DFT results

ordered In0.6Al0.4P0.2Sb0.8 (R3m, #160) / PBEsol / minimum optical phonon frequency ω_min at the Γ point (imaginary modes negative): 26.65 cm⁻¹
TaRh2 (Cmcm, #63), -3.6% (010) biaxial strain, out-of-plane dimension fixed / PBEsol / minimum optical phonon frequency ω_min at the Γ point (imaginary modes negative): 110.5 cm⁻¹
SrPbP (P4/nmm), at 1.5 GPa / PET-MAD-S 1.6 (machine-learned potential) / minimum optical phonon frequency ω_min at the Γ point (imaginary modes negative): 28.52 cm⁻¹
Rb2NaTlI4 (P2/m) / HSE06 / minimum optical phonon frequency ω_min at the Γ point (imaginary modes negative): 24.85 cm⁻¹
KLaO2 (R-3m, #166), at a pressure of 7.5 GPa / PBEsol / minimum optical phonon frequency ω_min at the Γ point (imaginary modes negative): 117.1 cm⁻¹ / directionally averaged lattice thermal conductivity κ_L at 300 K: 8.197 W m-1 K-1 / in-plane (⊥ c) lattice thermal conductivity at 300 K: 9.550 W m-1 K-1 / lattice thermal conductivity κ_L along c at 300 K: 5.492 W m-1 K-1 / orientation-averaged phonon thermal conductivity at 300 K for isotopically pure material: 8.233 W m-1 K-1
SrPb3Se4 (Cmmm, #65) / PBEsol / minimum optical phonon frequency ω_min at the Γ point (imaginary modes negative): 36.59 cm⁻¹
ordered In0.25Ga0.5Al0.25Sb (I-42m, #121) / SevenNet-0 (machine-learned potential) / minimum optical phonon frequency ω_min at the Γ point (imaginary modes negative): 56.28 cm⁻¹
ZnYGaSe2STe (P1, #1) / r2SCAN (remark: doubtful: it relaxed to a cell whose proportions differ from the given one's by over 8%) / minimum optical phonon frequency ω_min at the Γ point (imaginary modes negative): 50.87 cm⁻¹ / average high-frequency dielectric constant: 6.343 / mean long-wavelength refractive index: 2.518
ordered Ga0.6Al0.4P0.4Sb0.6 (R3m, #160), +1% (0001) biaxial strain, out-of-plane dimension fixed / r2SCAN / minimum optical phonon frequency ω_min at the Γ point (imaginary modes negative): 38.39 cm⁻¹
CsK2I3 (P-3m1, #164), using the RbK2I3 cell parameters / PBEsol / minimum optical phonon frequency ω_min at the Γ point (imaginary modes negative): 42.10 cm⁻¹ / average high-frequency dielectric constant: 3.030 / mean long-wavelength refractive index: 1.741 / birefringence n_∥ − n_⊥ relative to the optic axis: 0.009
Ge2Si2C (R3m, #160), +2.4% (0001) biaxial strain, out-of-plane dimension fixed / PBEsol / minimum optical phonon frequency ω_min at the Γ point (imaginary modes negative): 51.75 cm⁻¹
ZrNb3C2P2 (P3m1, #156), using the TiNb3C2P2 cell parameters / r2SCAN / minimum optical phonon frequency ω_min at the Γ point (imaginary modes negative): 135.4 cm⁻¹
MgRuGa (Pmmm) / MACE-MPA-0 (machine-learned potential) / minimum optical phonon frequency ω_min at the Γ point (imaginary modes negative): 139.9 cm⁻¹
Be2Zn3Se5 (R3m, #160) / PBEsol / minimum optical phonon frequency ω_min at the Γ point (imaginary modes negative): 41.03 cm⁻¹ / directionally averaged lattice thermal conductivity κ_L at 300 K: 14.88 W m-1 K-1 / in-plane (⊥ c) lattice thermal conductivity at 300 K: 16.87 W m-1 K-1 / orientation-averaged phonon thermal conductivity at 300 K for isotopically pure material: 15.87 W m-1 K-1
ordered Ga0.25Al0.75As0.5P0.5 (P3m1, #156) / HSE06 / minimum optical phonon frequency ω_min at the Γ point (imaginary modes negative): 58.49 cm⁻¹
AgCaAsO4 (I-4) / PBEsol / minimum optical phonon frequency ω_min at the Γ point (imaginary modes negative): 37.57 cm⁻¹
ordered CsK0.5Rb0.5PtC2 (Cm, #8) / PET-OMat-S (machine-learned potential) / minimum optical phonon frequency ω_min at the Γ point (imaginary modes negative): 27.81 cm⁻¹
Sr2ThS4 (Cmmm, #65) / r2SCAN / minimum optical phonon frequency ω_min at the Γ point (imaginary modes negative): 49.36 cm⁻¹ / average high-frequency dielectric constant: 4.116 / mean long-wavelength refractive index: 2.029
B4N2AsP (Pm), at 4.5 GPa / HSE12s / minimum optical phonon frequency ω_min at the Γ point (imaginary modes negative): 171.7 cm⁻¹
ZrNbSn (I4/mmm), +3% biaxial strain in the (110) plane / PBEsol / minimum optical phonon frequency ω_min at the Γ point (imaginary modes negative): 80.66 cm⁻¹
CsLiCdSe2 (I-4m2, #119) / PBEsol / minimum optical phonon frequency ω_min at the Γ point (imaginary modes negative): 50.13 cm⁻¹ / average high-frequency dielectric constant: 5.373 / directionally averaged lattice thermal conductivity κ_L at 300 K: 1.162 W m-1 K-1 / in-plane (⊥ c) lattice thermal conductivity at 300 K: 1.375 W m-1 K-1 / lattice thermal conductivity κ_L along c at 300 K: 0.736 W m-1 K-1 / orientation-averaged phonon thermal conductivity at 300 K for isotopically pure material: 1.173 W m-1 K-1
InGa2BP4 (Pm, #6) / MACE-MPA-0 (machine-learned potential) / minimum optical phonon frequency ω_min at the Γ point (imaginary modes negative): 63.10 cm⁻¹
ordered Cd0.25Hg0.5Zn0.25Te (P-4m2, #115), +2% (110) biaxial strain, out-of-plane dimension fixed / GAM / minimum optical phonon frequency ω_min at the Γ point (imaginary modes negative): 21.88 cm⁻¹
Nb2Os (P-3m1, #164) / HSE06 / minimum optical phonon frequency ω_min at the Γ point (imaginary modes negative): 149.7 cm⁻¹